First-principles data

We ran N12 on SnTi3 [P4/mmm, No. 123] and found that its cell volume V is 69.58 Å³, its number of formula units Z is 1 and its volume per atom is 17.40 Å³.
When Ga2Li2Se3S [Cm, No. 8] is calculated with GGA-PBEsol, the cell volume is 355.4 Å³, the number of atoms in the cell is 16 and the volume per atom is 22.21 Å³.
We ran PET-OMAD-S+D3(BJ) (machine-learned potential) on ScSbSeTe2 [P21/m, No. 11] and found that its conventional cell volume (10 atoms) is 269.9 Å³.
We ran GGA-PBEsol on FeMn3Hf2 [R-3m, No. 166] and found that its cell volume V (hexagonal axes) is 243.1 Å³, its number of formula units Z is 3 and its volume per atom is 13.51 Å³.
We ran GGA-PBE on ordered SnSe1.25S0.75 [Cm, No. 8] and found that its conventional cell volume is 642.5 Å³ and its number of atoms in the cell is 24.
When La2RhZn5 [Cmcm] is calculated with r²SCAN, the volume of the unit cell (Z = 4) is 641.0 Å³.
We ran GGA-PBEsol on InAgLi2 [Fm-3m, No. 225] and found that its cell volume V is 262.7 Å³, its number of formula units Z is 4 and its volume per atom is 16.42 Å³.
When Y2CH [P3m1, No. 156] is calculated with r²SCAN, the volume of the conventional unit cell is 69.40 Å³ and the number of atoms in the cell is 4.
When MnGeO4 [Pmn21, No. 31] is calculated with r²SCAN, the unit cell volume is 334.1 Å³ and the number of formula units Z is 6.
We ran r²SCAN on ordered GeS0.2Te0.8 [Imm2, No. 44] and found that its unit cell volume (20 atoms) is 529.9 Å³.
When La4P3S [Cmmm, No. 65] is calculated with r²SCAN, the cell volume (Z = 2) is 437.3 Å³ and the volume per atom is 27.33 Å³.
When SrSeO4 [P21/c] is calculated with optB86b-vdW, the cell volume V (Z = 4) is 351.1 Å³.